r²SCAN predicts that Al$_3$Ir$_2$NiSc$_3$ (P$\bar{6}$2m) has a DOS(E$_F$) (with SOC) of 0.59 per eV per atom and a cohesive energy with SOC of 5.34 eV atom⁻¹. PET-OMat-S (machine-learned potential) predicts that KNa$_2$PS$_4$ (I$\bar{4}$2m) has a minimum optical phonon frequency ω$_{min}$ at the Γ point (imaginary modes negative) of 71.27 cm⁻¹. r²SCAN predicts that ZrSe$_2$O$_6$ (P2$_1$/c) has a ratio of bulk modulus to shear modulus of 1.81, a longitudinal sound velocity v$_L$ of 4.15 km s⁻¹, a shear-wave speed c$_s$ of 2.34 km s⁻¹, a Debye sound velocity v$_D$ of 2.61 km s⁻¹, a characteristic Debye temperature Θ of 309 K and a lower limit of lattice thermal conductivity of 0.78 W/m·K. HSE gives Cu$_2$O$_5$Se (C2/m) a largest unsigned sphere-projected magnetic moment among copper sites of 0.75 μ_B and a largest unsigned sphere-projected magnetic moment among oxygen sites of 0.15 μ_B. r²SCAN predicts that ordered SrSn$_{0.75}$Si$_{0.25}$ (Pmm2) (keeping the Sr$_4$Ga$_3$Si lattice) has a density of electronic states g(E) within roughly 0.2 eV on either side of the Fermi level of 0.381 states/eV per atom. r²SCAN gives Mg6Sn5Bi (Immm) a maximum ρλ over the transport axes of 12.9 ×10⁻¹⁶ Ω m². r²SCAN gives CuYSrSe$_3$ (Cmcm) an energy above the hull (EAH) of 0.0 meV per atom, a cohesive energy of 4.70 eV atom⁻¹ and a density ρ of 5.39 g/cm^3. r2SCAN with HSE06 band edges predicts that interstitial As in HoAsO4 (I41/amd) (in the growth that favours it most) has a formation energy at the VBM for charge state -1 of 9.71 eV.